Computed values

* FePd6Cu (P4/mmm): r2SCAN meta-GGA Fe local moment 3.55 μB
* MnAuZn (P-62m): r2SCAN meta-GGA Mn local moment 4.10 μB, Zn local moment -0.07 μB
* Mn2Pt9Bi (P4/mmm): r2SCAN meta-GGA Mn local moment 4.15 μB
* CsUPo2 (P63/mmc): r2SCAN+rVV10 U local moment 2.89 μB, Po local moment -0.05 μB
* Hf4AuC2S (P-6m2): r2SCAN meta-GGA Au local moment 0.03 μB
* CeYO2Te (I4mm): r2SCAN meta-GGA Ce local moment 0.91 μB
* Li4Mn3NbS8 (R-3m): r2SCAN meta-GGA Mn local moment 4.09 μB, Nb local moment 0.40 μB
* K2PuBr2Cl4 (C2/m): r2SCAN+U Pu local moment 3.89 μB, Br local moment -0.03 μB